DFT results

formula; symmetry; theory; result
IrPSe; P213, #198; PBEsol; "unit-cell volume 195.1 Å³; number of formula units Z 4; volume per atom 16.26 Å³"
matlockite-type BiOCl; -; revPBE+D3; "unit-cell volume 110.9 Å³; number of atoms in the cell 6; volume per atom 18.49 Å³"